- Na2LiCa6N3Se3 (C2/m): GGA-PBEsol hole mass (harmonic mean over directions) 0.400 m_e
- BaPdS2 (Cmcm): LDA (remark: doubtful) hole mass (harmonic mean over directions) 1.228 m_e
- AlIn2AuO6 (P-1): r²SCAN (remark: doubtful) hole mass (harmonic mean over directions) 1.976 m_e
- Mg2NbN3 (C2/c): optB88-vdW hole mass (harmonic mean over directions) 0.647 m_e
- Au2ZnGeS4 (I-4): r²SCAN hole mass (harmonic mean over directions) 0.194 m_e, highest zone-centre vibration of the computed cell 355.8 cm⁻¹
- RbGeCl3 (Pmn21): WC hole mass (harmonic mean over directions) 1.705 m_e
- ordered Sr0.25Ca0.75Po (Pm-3m), (110) in-plane biaxial strain of +1.5%: GGA-PBEsol hole mass (harmonic mean over directions) 0.217 m_e, median energy of the optical transitions 4.103 eV, energy relative to the unstrained cell 3.021 meV/atom, mean in-plane stress, positive in tension 0.962 GPa
- Mg4GeSe5 (I4/m): HSEsol hole mass (harmonic mean over directions) 0.202 m_e
- MgLa2HfO6 (C2/m): MS1 (remark: doubtful) hole mass (harmonic mean over directions) 2.064 m_e
- BaGe3O4 (P-62c): WC hole mass (harmonic mean over directions) 0.771 m_e
- CsRb2YI6 (R3): r2SCAN+D3(BJ) (remark: doubtful) hole mass (harmonic mean over directions) 5.291 m_e
- Cs4KCuO2Se (P4/mmm): LDA (remark: doubtful) hole mass (harmonic mean over directions) 1.987 m_e
- NaBaAlH6 (F-43m): GGA-PBEsol hole mass (harmonic mean over directions) 0.665 m_e, shear modulus (Hill average) 22.31 GPa, Young's modulus (Hill average) 54.83 GPa, elastic constant C11 64.80 GPa, elastic constant C12 18.15 GPa
- 1T-PtS2 (P-3m1), +2.25% shear strain between [11-20] and [0001]: optB88-vdW (remark: doubtful) hole mass (harmonic mean over directions) 0.900 m_e
- MgY2O4 (Cmce): GGA-PBEsol (remark: doubtful) hole mass (harmonic mean over directions) 1.750 m_e
- Cs2SeF2Br4 (I4/mmm): rMS-RPBEl hole mass (harmonic mean over directions) 2.668 m_e
- C6H8Cl6Cu2N4 (P-1), (001) in-plane biaxial strain of -2.4%: rVV10 (remark: not the ground state; doubtful: the gap is so narrow that the bands may be inverted) hole mass (harmonic mean over directions) 1.437 m_e
- Zr3S2Se4 (P3m1): HLE17 hole mass (harmonic mean over directions) 0.349 m_e
- LiHf2N3 (P-3m1): LDA hole mass (harmonic mean over directions) 0.739 m_e
- CoSeBr (C2/m): mBEEF (remark: doubtful) hole mass (harmonic mean over directions) 1.911 m_e
- LaYAl2O6 (P4/mmm), 1/1 superlattice: TASK (remark: doubtful) hole mass (harmonic mean over directions) 0.872 m_e
- MgBeSi2As4 (I-4), (001) in-plane biaxial strain of -2%: LDA hole mass (harmonic mean over directions) 0.242 m_e, energy relative to the unstrained cell 5.942 meV/atom, mean in-plane stress, positive in tension -2.327 GPa
- BaZrSb2O8 (P-3m1): r²SCAN (remark: doubtful) hole mass (harmonic mean over directions) 2.686 m_e
- ordered Cs0.5Rb0.5K0.75Na0.25S (Fmm2): r²SCAN (remark: doubtful) hole mass (harmonic mean over directions) 2.079 m_e